Calculated properties

- ScFe3Si2 (P6/mmm): DFT-r2SCAN density of states at the Fermi level 0.17 per eV per atom
- Cu2CoTi3S8 (R-3m): DFT-r2SCAN density of states at the Fermi level 0.36 per eV per atom
- Ca3Y4Se8 (C2/m): r2SCAN+rVV10 density of states at the Fermi level 0.24 per eV per atom
- HfNbMo2 (P4/mmm): DFT-r2SCAN density of states at the Fermi level 1.12 per eV per atom
- YMg2Pd9 (R-3m): DFT-r2SCAN density of states at the Fermi level 0.75 per eV per atom
- TiNi6Sn (P4/mmm): DFT-r2SCAN density of states at the Fermi level 0.29 per eV per atom
- Ba2Mg2Pd (C2/c): DFT-r2SCAN density of states at the Fermi level 0.70 per eV per atom
- Mn5ON4 (Immm): DFT-r2SCAN density of states at the Fermi level 0.32 per eV per atom
- CaSc3(BO3)4 (R32): DFT-r2SCAN density of states at the Fermi level 0.35 per eV per atom
- Ir2Ge3 (R-3c): DFT-r2SCAN density of states at the Fermi level 0.61 per eV per atom
- Sr2Pd4Bi3 (Cmce): DFT-r2SCAN density of states at the Fermi level 0.33 per eV per atom
- Zr2S (Pnma): DFT-r2SCAN density of states at the Fermi level 0.59 per eV per atom
- Co4PdIn5 (P4/mmm): DFT-r2SCAN density of states at the Fermi level 0.45 per eV per atom
- Sc4Al3 (P6/mmm): DFT-r2SCAN density of states at the Fermi level 1.06 per eV per atom
- CrPtB (Cmcm): DFT-r2SCAN density of states at the Fermi level 0.42 per eV per atom
- Dy6Ni2Sn (Immm): DFT-r2SCAN density of states at the Fermi level 0.83 per eV per atom
- HfNbS4 (C2/m): r2SCAN+rVV10 density of states at the Fermi level 0.39 per eV per atom
- Au5AlBi (P4/mmm): DFT-r2SCAN density of states at the Fermi level 0.32 per eV per atom
- YMnPd6 (P4/mmm): DFT-r2SCAN density of states at the Fermi level 0.75 per eV per atom
- Nb2Te3 (P21/m): DFT-r2SCAN density of states at the Fermi level 0.42 per eV per atom
- NbMo (Cmmm): DFT-r2SCAN density of states at the Fermi level 0.59 per eV per atom
- La2ScSnO (P4/mmm): DFT-r2SCAN density of states at the Fermi level 0.50 per eV per atom
- Rb4OCl (C2/c): r2SCAN+rVV10 density of states at the Fermi level 0.25 per eV per atom
- Sr2MgPd2Al (Ibam): DFT-r2SCAN density of states at the Fermi level 0.53 per eV per atom
- V4Al5 (I4/mmm): DFT-r2SCAN density of states at the Fermi level 0.42 per eV per atom
- Ti4GeTe8 (R3m): r2SCAN+rVV10 density of states at the Fermi level 0.39 per eV per atom
- CrRu3P2 (Pmc21): DFT-r2SCAN density of states at the Fermi level 0.57 per eV per atom
- Y3Ir2Sn4 (C2/m): DFT-r2SCAN density of states at the Fermi level 0.41 per eV per atom
- Y2AgIn (P4/mmm): DFT-r2SCAN density of states at the Fermi level 0.63 per eV per atom
- Ni5Ir (Cm): DFT-r2SCAN density of states at the Fermi level 1.36 per eV per atom
- Ni2AuAl3 (P4/mmm): DFT-r2SCAN density of states at the Fermi level 0.30 per eV per atom
- RbCe2Br8 (P-1): r2SCAN+U density of states at the Fermi level 0.85 per eV per atom